Simulation summary

| compound | space group | case | method | ZPL energy for electron capture by the 0 charge state [eV] | E_rel (e⁻ capture at q = 0) [eV] | mean phonon energy E_ph for capture of an electron by the 0 charge state [meV] | classical ΔE_b for nonradiative electron capture at charge 0 [eV] | luminescence peak if a centre of charge 0 captures an electron radiatively [eV] | PL FWHM (300 K, electron capture, initial charge 0) [eV] |
|---|---|---|---|---|---|---|---|---|---|
| Si₂(CN₂)N₂ | No. 41 | native nitrogen interstitial | HSE06 hybrid DFT | 3.52 | 1.20 | 135 | 1.12 | 2.32 | 0.95 |